formula; symmetry; functional; magnetic moment [μB/formula unit]
Cs₂(OH)Cl; P2₁/m, no. 11; r2SCAN+rVV10; 0.00
LiCuBe4; P63mc; r²SCAN; 0.00
Sn2Ta2O7; C2/c; r2SCAN+rVV10; 0.00
GeSiS4; I-4; r2SCAN+D4; 0.00
CaFe₂Si₄O₁₂; C2, no. 5; r2SCAN+U; 0.00
Rh₃SbTe₅; P2₁2₁2₁, no. 19; r2SCAN+rVV10; 0.00
β-barium hexafluorozirconate; -; HSE06; 0.00
TlGeON; Pca2₁, no. 29; HSE06+D3; 0.00
La₂IrI₂; P-3m1, no. 164; r²SCAN; 0.00
AuNiF₆; R-3, no. 148; r2SCAN+rVV10; 1.00
digallium tritelluride; Imm2, no. 44; r2SCAN+rVV10; 0.00
ZnAl₂As₂Te; Pmn2₁, no. 31; r²SCAN; 0.00